{"compound": "Ta6RhPt5", "space_group": "Immm", "method": "DFT-r2SCAN", "electric field gradient V_zz at Rh [×10²¹ V/m²]": -5.63, "(V_xx − V_yy)/V_zz at the Rh site": 0.01}
{"compound": "HfZrCuZn", "space_group": "P4mm", "method": "DFT-r2SCAN", "electric field gradient V_zz at Hf [×10²¹ V/m²]": 4.55, "(V_xx − V_yy)/V_zz at the Hf site": 0.14, "absolute value of eQV_zz/h at the hafnium nucleus [MHz]": 371, "highest pure quadrupole resonance frequency of hafnium [MHz]": 79.3, "electric field gradient V_zz at Zr [×10²¹ V/m²]": -1.51, "(V_xx − V_yy)/V_zz at the Zr site": 0.39}
{"compound": "orthorhombic SrMnOS", "space_group": "Cmc2_1, no. 36", "method": "DFT-r2SCAN", "electric field gradient V_zz at S [×10²¹ V/m²]": -2.91, "(V_xx − V_yy)/V_zz at the S site": 0.78, "absolute value of eQV_zz/h at the sulfur nucleus [MHz]": 4.89, "highest pure quadrupole resonance frequency of sulfur [MHz]": 2.68}
{"compound": "tetragonal RhPdGa", "space_group": "I4mm, no. 107", "method": "DFT-r2SCAN", "electric field gradient V_zz at Ga [×10²¹ V/m²]": -1.16, "(V_xx − V_yy)/V_zz at the Ga site": 0.00, "absolute value of eQV_zz/h at the gallium nucleus [MHz]": 4.80, "highest pure quadrupole resonance frequency of gallium [MHz]": 2.40}
{"compound": "monoclinic LiTlZn2Br6", "space_group": "C2/c, no. 15", "method": "r²SCAN+rVV10", "electric field gradient V_zz at Li [×10²¹ V/m²]": -0.058, "(V_xx − V_yy)/V_zz at the Li site": 0.69, "absolute value of eQV_zz/h at the lithium nucleus [MHz]": 0.056, "highest pure quadrupole resonance frequency of lithium [MHz]": 0.030, "electric field gradient V_zz at Tl [×10²¹ V/m²]": -9.51, "(V_xx − V_yy)/V_zz at the Tl site": 0.23}
{"compound": "orthorhombic YAlS3", "space_group": "Pnma, no. 62", "method": "DFT-r2SCAN", "electric field gradient V_zz at Y [×10²¹ V/m²]": -5.85, "(V_xx − V_yy)/V_zz at the Y site": 0.35, "electric field gradient V_zz at Al [×10²¹ V/m²]": 1.54, "(V_xx − V_yy)/V_zz at the Al site": 0.17, "absolute value of eQV_zz/h at the aluminum nucleus [MHz]": 5.45, "highest pure quadrupole resonance frequency of aluminum [MHz]": 1.63}
{"compound": "rhombohedral K4TlCe3Se8", "space_group": "R-3m, no. 166", "method": "r²SCAN+rVV10", "electric field gradient V_zz at Tl [×10²¹ V/m²]": 1.74, "(V_xx − V_yy)/V_zz at the Tl site": 0.00}
{"compound": "trigonal plutonium(III) oxysulfide", "space_group": "P-3m1, no. 164", "method": "DFT-r2SCAN", "electric field gradient V_zz at O [×10²¹ V/m²]": -0.86, "(V_xx − V_yy)/V_zz at the O site": 0.42, "absolute value of eQV_zz/h at the oxygen nucleus [MHz]": 0.535, "highest pure quadrupole resonance frequency of oxygen [MHz]": 0.155, "electric field gradient V_zz at S [×10²¹ V/m²]": 2.19, "(V_xx − V_yy)/V_zz at the S site": 0.01}
{"compound": "monoclinic K2PbCeS4", "space_group": "P2/m, no. 10", "method": "r²SCAN+rVV10", "electric field gradient V_zz at Pb [×10²¹ V/m²]": 3.77, "(V_xx − V_yy)/V_zz at the Pb site": 0.13}
{"compound": "MgSc2Ta3N6", "space_group": "C2/m", "method": "DFT-r2SCAN", "electric field gradient V_zz at Mg [×10²¹ V/m²]": -0.59, "(V_xx − V_yy)/V_zz at the Mg site": 0.03, "absolute value of eQV_zz/h at the magnesium nucleus [MHz]": 2.83, "highest pure quadrupole resonance frequency of magnesium [MHz]": 0.849, "electric field gradient V_zz at Sc [×10²¹ V/m²]": 0.54, "(V_xx − V_yy)/V_zz at the Sc site": 0.33}
{"compound": "orthorhombic Sr3AlSb3", "space_group": "Cmce, no. 64", "method": "r²SCAN+rVV10", "electric field gradient V_zz at Al [×10²¹ V/m²]": -0.72, "(V_xx − V_yy)/V_zz at the Al site": 0.41, "absolute value of eQV_zz/h at the aluminum nucleus [MHz]": 2.54, "highest pure quadrupole resonance frequency of aluminum [MHz]": 0.739}
{"compound": "orthorhombic NaCuCo2F8", "space_group": "Cmmm, no. 65", "method": "r²SCAN+U", "electric field gradient V_zz at Na [×10²¹ V/m²]": 1.05, "(V_xx − V_yy)/V_zz at the Na site": 0.43, "absolute value of eQV_zz/h at the sodium nucleus [MHz]": 2.64, "highest pure quadrupole resonance frequency of sodium [MHz]": 1.36, "electric field gradient V_zz at Cu [×10²¹ V/m²]": -6.29, "(V_xx − V_yy)/V_zz at the Cu site": 0.29}